Compound, Space group, Case, Functional, Remark, Result, lab value
Cr2Mn4Zn3N3, C2/c, -, DFT (r2SCAN), -, states at the Fermi level per eV per atom of its element (Cr 3d) 0.40; states at the Fermi level per eV per atom of its element (Mn 3d) 0.37; states at the Fermi level per eV per atom of its element (Zn 3d) 0.007; states at the Fermi level per eV per atom of its element (N 2p) 0.13, -
LaYCu2O4(11-20), "P-3m1, trigonal", thickness t = 5.5 Å, HISS+SOC, -, calculated smallest direct gap 3.587 eV, -
Ga3AlP4, "P-43m, cubic", phosphorus self-interstitial (P_i), r2SCAN with HSE06 band edges, -, transition level above valence band (+1/0) 1.12 eV; transition level below conduction band (+1/0) 1.17 eV; transition level above valence band (0/-1) 1.28 eV; transition level below conduction band (0/-1) 1.01 eV, -
CsRbZrF6, "P-31c, trigonal", -, DFT (r2SCAN), -, formation energy -3.6 eV per atom, -
BaCoF4, Cmc21, -, r2SCAN+U, -, largest atomic moment 2.61 μB; magnetisation 0.00 T; lead of parallel spins over the best other order -21 meV per magnetic atom, "ordered moment = 3.4 μB (for Co, 4.7 K)"
Y3AuAl2, P4/mmm, -, DFT (r2SCAN), -, absorption of a small sphere in water (400 to 700 nm) 15 μm²/μm³; absorption of a small sphere in water (700 to 1350 nm) 4.6 μm²/μm³, -
Ba10Ge7O3, "P-6m2, hexagonal", -, DFT (r2SCAN), "metallic, and in good metals electrons carry most of the heat", bulk over shear modulus 1.69; longitudinal sound speed 3.67 km/s; transverse sound speed 2.11 km/s; mean sound speed 2.34 km/s; Debye temperature 222 K; minimum lattice thermal conductivity 0.45 W/(m K), -
Sc6Mg7, "R-3m, rhombohedral", -, DFT (r2SCAN), -, mean Bader basin volume (Sc) 20.9 Å³; mean Bader basin volume (Mg) 19.6 Å³, -
Zn2Ti3O8, "P4332, cubic", -, DFT (r2SCAN), -, shear modulus 55 GPa; Young's modulus 147 GPa, -
ZrZn11Al, C2/m, -, DFT (r2SCAN), -, elastic constant (C11) 149 GPa; elastic constant (C12) 68.1 GPa; elastic constant (C13) 75.1 GPa; elastic constant (C22) 184 GPa; elastic constant (C23) 73.8 GPa; elastic constant (C33) 183 GPa, -
TlHoTe2, "R-3m, rhombohedral", at T = 300 K, r2SCAN+rVV10, -, lattice thermal conductivity (a) 1.4 W/(m K); lattice thermal conductivity (b) 1.4 W/(m K); lattice thermal conductivity (c) 1.2 W/(m K), -
SnSe0.375S0.625, "Pnma, orthorhombic", random substitutional alloy, hybrid DFT (HSE06), -, calculated band gap 1.1 eV, -
Ga2AlInAs3Sb, "Cm, monoclinic", +1% equibiaxial strain in (100), PET-OMat-S (machine-learned potential), without LO-TO splitting, highest zone-center phonon frequency 326 cm⁻¹, -
InS, P63/mmc, -, a thermal average over PBEsol's bands (fitted to HSE06's), -, holes' conductivity mass on HSE06's bands 0.479 mₑ, -
SrSiN2, "P21/c, monoclinic", -, DFT (r2SCAN), -, highest phonon frequency 1088 cm-1; mean phonon frequency 442 cm-1; Debye temperature of the mean phonon frequency 848 K; widest phonon gap 68 cm-1; zero point energy 82.2 meV/atom; isochoric specific heat at 298 K 0.474 J/(g K), -
C4H8Cl2CoO2, C2/c, at 300 K, r2SCAN+rVV10, -, frequency below which heat is carried in 100 nm grains (50%) 49 cm-1, -
Mg2Co2SnGe, "P4/nmm, tetragonal", -, DFT (r2SCAN), -, density 5.83 g/cm³; energy above competing phases 63 meV/atom; cohesive energy 3.45 eV/atom; states at Fermi level 0.38 per eV per atom, -
MgTi2O4, "Imm2, orthorhombic", -, r2SCAN+U, -, largest atomic moment 0.68 μB; magnetisation 0.00 T; lead of parallel spins over the best other order -47 meV per magnetic atom, -
Tl3CeY3Se8, "R-3m, rhombohedral", -, r2SCAN+rVV10, -, mean Bader basin volume (Tl) 31.6 Å³; mean Bader basin volume (Ce) 19.4 Å³; mean Bader basin volume (Y) 15.3 Å³; mean Bader basin volume (Se) 36.0 Å³, -
BaCrTeO6, "C2, monoclinic", at T = 600 K, DFT (r2SCAN), -, lattice thermal conductivity within one 100 nm grain (a) 2.0 W/(m K); lattice thermal conductivity within one 100 nm grain (b) 2.0 W/(m K); lattice thermal conductivity within one 100 nm grain (c) 1.0 W/(m K), -
Y6GeSi2Se3, "C2/m, monoclinic", -, DFT (r2SCAN), -, mean Bader basin volume (Y) 16.1 Å³; mean Bader basin volume (Ge) 34.4 Å³; mean Bader basin volume (Si) 34.3 Å³; mean Bader basin volume (Se) 33.3 Å³, -
CoIrAl2, "P4/mmm, tetragonal", 4:4 superlattice, DFT (PBEsol), -, net magnetic moment 0.0 μB per atom, -
ZnAl2Te2Se2, P1, -, r2SCAN+rVV10, -, isochoric specific heat at 298 K 0.303 J/(g K), -
SiO2, "P21/c, monoclinic", "under biaxial strain of +1.5% in the (100) plane, other dimensions fixed", DFT (PBEsol), -, static dielectric constant 4, "unstrained SiO2 (amorphous, vitreous silica): static permittivity = 4"
C7H6O4S, "P21/c, monoclinic", -, r2SCAN + SOC, -, valence spin splitting 0.00 meV; valence spin splitting coefficient α 0.00 eV Å; conduction spin splitting 0.00 meV; conduction spin splitting coefficient α 0.00 eV Å, -
Sr2AgBiS4, "P2/m, monoclinic", -, r2SCAN+rVV10, -, calculated least direct gap with spin-orbit coupling 0.78 eV, -
Ca3Pd4P4, Immm, -, DFT (r2SCAN), -, states at the Fermi level 0.46 per eV per atom, -
Li3TlZn4F12, "Im-3, cubic", -, DFT (r2SCAN), -, mean Bader charge (Li) 0.93 e; mean Bader charge (Tl) 0.88 e; mean Bader charge (Zn) 1.51 e; mean Bader charge (F) -0.81 e, -
chalcopyrite MgSiN2, "I-42d, tetragonal", -, TPSS, -, formation energy -1.2 eV per atom, -
Ba10N5Cl4F, "R-3m, rhombohedral", -, r2SCAN+rVV10 shifted to the HSE06 gap, -, refractive index at long wavelengths 2.17; electronic permittivity 4.72; refractive index at 589 nm 2.36; birefringence at long wavelengths 0.014; birefringence at 589 nm 0.018; onset of direct absorption at 1 per μm 2.21 eV, -
YBiS2Se, P2/m, -, rVV10, -, mean electron effective mass 0.32 electron masses, -
CaAs2O6, "P63/mcm, hexagonal", at T = 300 K, DFT (r2SCAN), -, frequency below which heat is carried (50%) 96 cm-1; frequency below which heat is carried (90%) 268 cm-1, -